Calculated properties

crystal, symmetry, theory, result
ordered MoS0.5Se1.5, Pm, rev-vdW-DF2, unit cell volume (6 atoms) 121.9 Å³
Ir2CuMg, Cmm2, SOGGA, unit cell volume 112.9 Å³; number of formula units Z 2; volume per atom 14.11 Å³
CsBi4Te6 (caesium bismuth telluride), C2/m, GGA-PBE, unit cell volume (88 atoms) 3407 Å³
ScB12, Fm-3m, GGA-PBEsol, unit cell volume (Z = 4) 401.0 Å³